| Crystal | Symmetry | System | Functional | Remark | Result |
|---|---|---|---|---|---|
| rhombohedral ordered Si0.5Ge0.3Sn0.2 | No. 160 | at p = 1 GPa | r2SCAN+rVV10+SOC | - | density of states N(E) averaged over approximately E_F ± 0.2 eV 0.055 states/eV per atom |
| monoclinic CrNb6 | No. 12 | +0.5% strain applied along the [100] axis | HSE12s | - | density of states N(E) averaged over approximately E_F ± 0.2 eV 0.923 states/eV per atom; strain-induced change in total energy 0.123 meV/atom; longitudinal stress in uniaxial tension (+) or compression (−) 0.741 GPa |
| tetragonal CoLaSi | No. 109 | - | rev-vdW-DF2 | - | density of states N(E) averaged over approximately E_F ± 0.2 eV 0.867 states/eV per atom |
| TiIrGe | P-6m2 | -0.75% uniaxial strain along [0001] | optB88-vdW | - | density of states N(E) averaged over approximately E_F ± 0.2 eV 0.673 states/eV per atom; avg. Fermi velocity v_F 4.225 10⁵ m/s; strain-induced change in total energy 0.603 meV/atom; longitudinal stress in uniaxial tension (+) or compression (−) -2.345 GPa |
| cubic AlCoIrZr | No. 216 | - | HSE06 hybrid DFT | - | density of states N(E) averaged over approximately E_F ± 0.2 eV 0.207 states/eV per atom; spin polarization around the Fermi energy 100 %; maximum site-projected spin moment 1.611 Bohr magnetons |
| BaNi2SnSb | P4/nmm | (100) surface, 9.0 Å film | r2SCAN meta-GGA | doubtful | density of states N(E) averaged over approximately E_F ± 0.2 eV 0.821 states/eV per atom |
| Hf3SiC | Cmcm | - | SCAN+rVV10 | - | density of states N(E) averaged over approximately E_F ± 0.2 eV 0.486 states/eV per atom |
| RhCuZn4 | C2/m | - | DFT (PBEsol) | - | density of states N(E) averaged over approximately E_F ± 0.2 eV 0.337 states/eV per atom; arithmetic mean of the Voigt and Reuss shear moduli 38.97 GPa; Young's modulus (Voigt–Reuss–Hill average) 107.1 GPa; isotropic Poisson ratio (VRH) 0.374; polycrystalline longitudinal sound velocity 4.618 km/s; S-wave velocity of the polycrystalline material 2.071 km/s |
| rock-salt scandium monosulfide | - | +1.2% strain applied along the [110] axis | DFT (PBEsol) | - | density of states N(E) averaged over approximately E_F ± 0.2 eV 0.510 states/eV per atom; avg. Fermi velocity v_F 7.446 10⁵ m/s; strain-induced change in total energy 0.920 meV/atom; longitudinal stress in uniaxial tension (+) or compression (−) 1.446 GPa |
| WReS2Se2 | P3m1 | - | mBEEF | - | density of states N(E) averaged over approximately E_F ± 0.2 eV 0.630 states/eV per atom |
| orthorhombic In2RhLa | No. 63 | - | rev-vdW-DF2 | - | density of states N(E) averaged over approximately E_F ± 0.2 eV 0.556 states/eV per atom |
| (001) monoclinic Co2Fe surface | No. 12 | 7.9 Å thick | DFT (PBEsol) | - | density of states N(E) averaged over approximately E_F ± 0.2 eV 1.060 states/eV per atom; spin polarization around the Fermi energy -66.43 %; maximum site-projected spin moment 2.644 Bohr magnetons |